With PBEsol, we obtain for Se4TaTi in Cmmm, orthorhombic a cell volume V (12 atoms) of 268.3 Å³.
With PBE, we obtain for ReSc in P4/nmm, tetragonal a cell volume V (Z = 2) of 78.08 Å³.
Calculations on CdAlSbTe in Pmn21 with HSE06 yield a cell volume V (Z = 2) of 256.0 Å³.
Calculations on Rb3As7 in Cm with HSEsol yield a cell volume V (Z = 2) of 712.6 Å³ and a volume per atom of 35.63 Å³.
Calculations on Al3Ga2Zn3 in Immm, orthorhombic with r2SCAN yield a cell volume V (16 atoms) of 252.6 Å³.
With LAK, we obtain for trigonal magnesium bismuthide a cell volume V (Z = 1) of 145.5 Å³.
Calculations on Ag4Ni5 in I4/mmm, tetragonal with r2SCAN yield a cell volume V of 244.1 Å³ and a number of formula units Z of 2.
With PET-OMATPES (a learned potential that was trained on r2SCAN), at its own relaxed structure and not DFT's, we obtain for LaAu in Pnma a cell volume V of 220.8 Å³ and a number of atoms in the cell of 8.